First-principles data

Ga$_4$In$_4$Mg (No. 139)
functional: r²SCAN
orbital-resolved DOS at E$_F$ for In 5s (eV⁻¹ per In atom): 0.13
orbital-resolved DOS at E$_F$ for In 5p (eV⁻¹ per In atom): 0.24
orbital-resolved DOS at E$_F$ for Ga 4s (eV⁻¹ per Ga atom): 0.11
orbital-resolved DOS at E$_F$ for Ga 4p (eV⁻¹ per Ga atom): 0.27

Ru3Al2Ge4 (Cmcm)
functional: PBEsol+DMFT at 600 K with a fixed double counting
share of the density of states projected onto magnetic ions at the poorer gap edge in dynamical mean-field theory (0 if there is no gap or a wide band sets it): 0.00 %

GaNi$_2$Zn (No. 123)
functional: r²SCAN
heat of formation: -0.3 eV/atom

Bi$_2$InTe$_4$ (No. 166)
functional: PBEsol + SOC
T$_c$ assuming an effective Coulomb repulsion μ* of 0.10: 8.5 K
T$_c$ assuming an effective Coulomb repulsion μ* of 0.16: 6.3 K

Br$_6$CaMgRb$_2$ (No. 225)
functional: r2SCAN+rVV10
electron DOS mass m$_{de}$: 0.32 m₀
effective DOS N$_c$ (T = 300 K): 4.6e+18 cm⁻³
CB1–CB2 separation: 0.63 eV
valence-band hole effective mass: 1.6 m₀
valence band DOS mass: 6.4 m₀
effective density of states for holes at room temperature: 4.1e+20 cm⁻³

NiPt (P4/nmm)
functional: r²SCAN
unscreened Drude ħω_p: 6.71 eV
minimum unscreened plasma energy over polarizations: 5.80 eV
lowest plasmon energy: 22.38 eV
quasi-static Q$_{LSPR}$ (−ε$_1$/ε$_2$) at 633 nm: 0.90
percentage of solar radiation absorbed by an opaque slab: 25 %
VLT (10 nm film): 22 %

Ag$_2$CaF$_8$Ru (No. 10)
functional: HSE
calculated smallest direct band-gap energy E$_g$,dir: 2.13 eV

PbGa2O4 (Ama2), at 300 K
functional: r²SCAN
κ$_L$ along a in a single 100 nm grain: 1.1 W m-1 K-1
b-axis lattice thermal conductivity of a single 100 nm grain: 1.1 W m-1 K-1
intragranular κ$_{lat}$ along the c axis (grain size 100 nm): 1.0 W m-1 K-1

CaRuRhP2 (I-4m2)
functional: r²SCAN
ε′(633 nm): 3.4
imaginary part of the dielectric constant at a wavelength of 633 nm: 17

C$_{19}$H$_{15}$N$_3$OS (No. 4)
functional: r2SCAN+rVV10
energy above the convex hull: 248 meV per atom
atomization energy per atom: 5.17 eV/atom
crystal density: 1.40 g/cc

infinite-layer CaCuO$_2$
functional: GGA-PBEsol
crystal density: 4.907 g/cc
mean nearest-neighbor separation: 2.050 Å
a-axis length: 3.817 Å
c-axis lattice parameter: 3.149 Å
mean distance between the Cu site and its first-shell neighbors: 1.909 Å
measured: a = 3.85, c = 3.16 Å (tetragonal)

MgSe (No. 136), -0.8% (100) biaxial strain
functional: r²SCAN
static dielectric constant ε$_0$: 6